Simulation summary

At the PET-OMat-S (machine-learned potential) level, the tin titanium tungsten telluride SnTiWTe6 in Cm shows a conventional cell volume (Z = 2) of 524.7 Å³.
At the HSEsol level, delafossite CuGaO2 in R-3m shows a volume of the conventional unit cell (hexagonal axes) of 128.0 Å³ and a number of formula units Z of 3.
According to DFT-LDA, NaAgLiRhH6 in F-43m has a cell volume V (Z = 4) of 332.1 Å³.
At the DFT (PBEsol) level, Na5Al3F14 in P4/mnc shows a cell volume of 513.9 Å³, a number of formula units Z of 2 and a volume per atom of 11.68 Å³.
According to r²SCAN+D3(BJ), C12H10Cl2HgN2O4 in P-1 has a unit cell volume of 340.9 Å³, a number of atoms in the cell of 31 and a volume per atom of 11.00 Å³.
At the r²SCAN+rVV10 level, the bismuth indium selenide BiIn2Se4 in I4/m shows a cell volume V (14 atoms) of 415.4 Å³.
At the HSE06 hybrid DFT level, the yttrium gallium nitride YGaN2 in Pna21 shows a cell volume (16 atoms) of 228.3 Å³.
At the r²SCAN+U+rVV10 level, the francium manganese iodide Fr2MnI4 in P21/m shows a unit-cell volume of 669.2 Å³ and a number of formula units Z of 2.
According to r²SCANh, the potassium sodium hafnium oxide KNaHf2O5 in Cmcm has a unit-cell volume of 488.5 Å³ and a number of formula units Z of 4.
According to SevenNet-l3i5 (machine-learned potential), the lanthanum iron platinum boride LaFePtB2 in F222 has a unit cell volume of 307.3 Å³ and a number of atoms in the cell of 20.
At the DFT-LDA level, the gold germanide AuGe2 in Fm-3m shows a volume of the unit cell (Z = 4) of 236.9 Å³ and a volume per atom of 19.75 Å³.
At the MACE-MPA-0 (machine-learned potential) level, Cd3Hg3SSe5 in Cm shows a volume of the unit cell (Z = 2) of 719.9 Å³.
At the MACE-MPA-0 (machine-learned potential) level, Bi4O4TeSe in Cmmm shows a cell volume V (Z = 2) of 397.0 Å³ and a volume per atom of 19.85 Å³.
According to PET-OMat-S (machine-learned potential), NiAs-type VP in P63/mmc has a unit cell volume of 53.07 Å³ and a number of formula units Z of 2.
At the DFT (PBEsol) level, the sodium zinc manganese oxide Na3ZnMnO5 in P1 shows a conventional cell volume of 138.5 Å³, a number of atoms in the cell of 10 and a volume per atom of 13.85 Å³.
At the DFT (PBEsol) level, Zn4SnSb in P4/mmm shows a unit cell volume (Z = 1) of 126.5 Å³.